DFT results

compound	space group	case	theory	remark	result
Pd12CaB4	Im-3, no. 204	-	r2SCAN	-	NN Pd–B separation 2.11 Å; NN Ca–Pd separation 2.90 Å
ZnTi2ScN	P4/mmm, no. 123	-	r2SCAN	-	optical absorption per unit volume of a small spherical particle in water between 400 and 700 nm 14 μm²/μm³; optical absorption per unit volume of a small spherical particle in water between 700 and 1350 nm 4.5 μm²/μm³
Ni4Rh2Pt3	C2/m	-	r2SCAN	-	size of the spin moment per nickel atom with spin-orbit interaction included 0.97 μB; size of the spin moment per rhodium atom with spin-orbit interaction included 0.87 μB; size of the spin moment per platinum atom with spin-orbit interaction included 0.39 μB; total spin magnetic moment with spin-orbit coupling 6.44 μB per formula unit
CsC3ON3	P2_1/c, no. 14	-	r2SCAN	-	ΔE_hull 528 meV atom⁻¹; E_coh per atom 5.12 eV/atom; mass density 2.64 g/cm³
V4PdTe8	R-3m, no. 166	-	r2SCAN+rVV10	-	magnetisation μ0M 0.049 T; electron spin polarisation at εF 4 %
octafluoronaphthalene (C10F8)	-	-	rVV10	-	calculated smallest valence-to-conduction band gap at the same k-point 2.905 eV
Pb(100) [Fm-3m] on a Zr3GeO8(001) [I-42m] substrate	-	-	r2SCAN+rVV10 with HSE06 band edges	this method failed a lab check: a barrier's change between two metals on one substrate	n-type Schottky barrier 0.84 eV; p-type Schottky barrier 4.88 eV
ScPdLaSe3	P2_1/m, no. 11	-	r2SCAN	-	reflectance at 450 nm 37 %; reflectance at 550 nm 38 %; reflectance at 633 nm 38 %; reflectance at 650 nm 38 %
cubic perovskite sodium tantalum oxide	-	-	r2SCAN	-	bandgap pressure coefficient αP 13.4 meV/GPa; calculated ∂Eg/∂(ln V) -2.86 eV; calculated derivative of the smallest direct gap with respect to ln V -2.30 eV; bulk modulus B 213 GPa
MoSi2C3	I-4m2, no. 119	-	r2SCAN	-	electronic DOS in a window of about ±0.2 eV centered on the Fermi energy 0.506 states/eV per atom; Voigt–Reuss–Hill shear modulus 94.28 GPa; Young's modulus (Voigt–Reuss–Hill average) 247.6 GPa; c11 370.5 GPa; c12 105.4 GPa; c13 165.1 GPa
Sm2MgS4	Fd-3m	-	r2SCAN+rVV10	-	largest principal value of the r2SCAN BTE lattice thermal conductivity tensor at room temperature 5.79 W m⁻¹ K⁻¹
AlIr4La2Ge3	P-4m2, no. 115	-	r2SCAN	-	real permittivity ε′ at 633 nm 2.5; optical dielectric constant (imaginary part, 633 nm) 15
Au8Zr	I4/mmm, no. 139	-	r2SCAN	-	N(EF) 0.47 per eV per atom
IrPdTeO6	P-31c, no. 163	-	r2SCAN	-	size of the spin moment per palladium atom with spin-orbit interaction included 1.14 μB
Zn2Tl3KF8	P-3m1, no. 164	-	r2SCAN	-	ab-plane effective electron mass 0.69 m₀; electron m* (∥ c) 0.52 m₀
Ag2La2O2TeSe	P4mm, no. 99	F_O	r2SCAN with HSE06 band edges	-	(0/+) CTL above the VBM 2.04 eV; (0/+) CTL below the CBM 0.01 eV
glassy In19.8Sn16.8O63.4	-	-	r2SCAN+rVV10	a learned potential made the glass	optical relative permittivity ε_opt 4.39; static permittivity εs 17.4
La12Ni6Bi	Im-3	-	r2SCAN	-	mean net atomic charge of La from Bader analysis 0.89 e; mean net atomic charge of Ni from Bader analysis -1.41 e; mean net atomic charge of Bi from Bader analysis -1.76 e
BaMgSe2O8	R-3, no. 148	free carriers (electrons)	HSE06 + spin-orbit coupling	-	Seebeck coefficient α for a doping density of 1e+18/cm³ at room temperature -409 μV/K; Seebeck coefficient α for a doping density of 1e+19/cm³ at room temperature -218 μV/K; Seebeck coefficient α for a doping density of 1e+20/cm³ at room temperature -71 μV/K
Ti2ZnMnO6	R3, no. 146	Cd_Zn, substitution level 1/4	r2SCAN+rVV10	-	energy of substitution 0.77 eV
C10H15ClN4O2S	P-1	-	r2SCAN+rVV10	-	N 2p electron count per atom (filled states) 3.3; centre of gravity of the occupied N 2p states with respect to the top of the valence band -6.09 eV; S 3p electron count per atom (filled states) 4.4; centre of gravity of the occupied S 3p states with respect to the top of the valence band -1.06 eV; Cl 3p electron count per atom (filled states) 5.7; centre of gravity of the occupied Cl 3p states with respect to the top of the valence band -1.51 eV
Ca2OBr2	P2_1/m, no. 11	-	r2SCAN	-	volume per atom 26.2 Å^3/atom
Y2BrCl2	C2/m, no. 12	-	r2SCAN+rVV10	-	elastic tensor component C44 16.4 GPa; elastic tensor component C55 22.1 GPa; elastic tensor component C66 26.2 GPa; elastic tensor component C15 4.2 GPa; elastic tensor component C25 2.9 GPa; elastic tensor component C35 10.5 GPa
KIrS2	P-3m1	-	HISS	-	volume per atom 20.0 Å^3/atom